First-principles data

Within MACE-MPA-0 (machine-learned potential), CuCrS₂ (space group R3̄m) is found to have a conventional cell volume (hexagonal axes) of 223.7 Å³, a number of atoms in the cell of 12 and a volume per atom of 18.64 Å³.

t-HfO₂ was studied in PBEsol, where its conventional cell volume equals 65.73 Å³ and its number of formula units Z equals 2.

Within MACE-MPA-0+D3(BJ) (machine-learned potential), YSc₇In₄N₁₂ (space group I4mm) is found to have a conventional cell volume of 576.3 Å³ and a number of formula units Z of 2.

Within PBEsol, Mo6RhPd (space group Pm-3) is found to have a conventional cell volume (Z = 1) of 120.1 Å³.

Within OFR2, MgLu₃N (space group Pm3̄m) is found to have a conventional cell volume (5 atoms) of 103.5 Å³.

Within r2SCAN, La₂Cu₂Ag₃ (space group C2/m) is found to have a conventional cell volume of 298.2 Å³, a number of atoms in the cell of 14 and a volume per atom of 21.30 Å³.

Zr3PdCu2 (space group P4/mmm) was studied in r2SCAN, where its conventional cell volume (Z = 1) equals 106.4 Å³.

Within PBEsol, W₂RhAl₅ (space group P4/mmm) is found to have a conventional cell volume of 118.0 Å³ and a number of atoms in the cell of 8.

Within PBEsol, RbKAl₂H₈ (space group Cmmm) is found to have a conventional cell volume of 284.1 Å³ and a number of formula units Z of 2.

Within r2SCAN, Fe3Pd2 (space group P4/mmm) is found to have a conventional cell volume (Z = 2) of 133.0 Å³.

BeZnTe₂ (space group I4̄2d) was studied in HSE06, where its conventional cell volume (Z = 4) equals 406.6 Å³.

Within r2SCAN, La₂Rh₄Sn₃As (space group P4̄m2) is found to have a conventional cell volume (10 atoms) of 211.6 Å³.

Within r2SCAN, CsRhF6 (space group R-3) is found to have a conventional cell volume (hexagonal axes, 24 atoms) of 417.9 Å³.

Within PET-OMat-S (machine-learned potential), PtS (space group P42/mmc) is found to have a conventional cell volume (Z = 2) of 76.06 Å³ and a volume per atom of 19.01 Å³.

Within SevenNet-0 (machine-learned potential), BaGeZr₂O₆ (space group Pmm2) is found to have a conventional cell volume (Z = 1) of 150.7 Å³ and a volume per atom of 15.07 Å³.

RbIO₂F₂ (space group Pca2₁) was studied in r2SCAN, where its conventional cell volume equals 454.6 Å³ and its number of atoms in the cell equals 24.

Within r2SCAN, Sc₂Fe₂C₃ (space group C2/m) is found to have a conventional cell volume (Z = 2) of 161.7 Å³.

SrBiS₂Cl (space group C2/m) was studied in PBEsol, where its conventional cell volume (20 atoms) equals 564.3 Å³.

Within r2SCAN+rVV10, CoNiGe₂Si₂ (space group R3̄m) is found to have a conventional cell volume (hexagonal axes) of 246.1 Å³ and a number of atoms in the cell of 18.

Within r2SCAN+rVV10, LiBeN (space group Pmn2₁) is found to have a conventional cell volume of 48.48 Å³, a number of atoms in the cell of 6 and a volume per atom of 8.080 Å³.

KAgAsCl₆ (space group C2) was studied in LDA, where its conventional cell volume equals 469.6 Å³, its number of atoms in the cell equals 18 and its volume per atom equals 26.09 Å³.

Hf₂Ta₂Mo₅Cr₃ (space group P6₃/mmc) was studied in PBE, where its conventional cell volume equals 393.6 Å³ and its number of atoms in the cell equals 24.

Ti₄GeN₂ (space group Cmcm) was studied in r2SCAN, where its conventional cell volume equals 344.7 Å³ and its number of atoms in the cell equals 28.

cubic BaF₂ was studied in LDA, where its conventional cell volume equals 220.8 Å³ and its number of formula units Z equals 4.